DFT results

crystal  space group  case  functional  result
Ni₂CrCd₅O₈  P4/mmm  constrained to the Mg₅CrNi₂O₈ lattice  PBEsol  density of states within about 0.4 eV of the Fermi energy 0.296 states/eV per atom; spin polarisation near the Fermi level -13.41 %; maximum local spin moment 2.649 μB
Al₂FeSc  P4/mmm  -  PBEsol  density of states within about 0.4 eV of the Fermi energy 0.931 states/eV per atom; spin polarisation near the Fermi level 8.09 %; maximum local spin moment 0.244 μB
Sc₆As₄TeS  C2/m  +1% [001] uniaxial strain  PBEsol  density of states within about 0.4 eV of the Fermi energy 0.346 states/eV per atom; strain energy 0.812 meV per atom; stress along the uniaxial loading direction (positive for tension) 1.297 GPa
Ir₇Zr  Fm-3m  neutral Ir vacancy (next to 10 Ir and 2 Zr), periodic cell with 32 atoms  mBEEF  density of states within about 0.4 eV of the Fermi energy 0.756 states/eV per atom
Ta₈CP₃  P422  -  r2SCAN  density of states within about 0.4 eV of the Fermi energy 0.524 states/eV per atom
Hf6VCN6  I4/mmm  F substituting for N (site 1 of 3), 16.7% F  HSE06  density of states within about 0.4 eV of the Fermi energy 0.269 states/eV per atom
Sn₃InAg₄Ba₂  C222  Cd at the Sn position (5-fold site), 1 of 9 replaced  r2SCAN  density of states within about 0.4 eV of the Fermi energy 0.469 states/eV per atom
WSi₂  Pnma  -  PBEsol  density of states within about 0.4 eV of the Fermi energy 0.105 states/eV per atom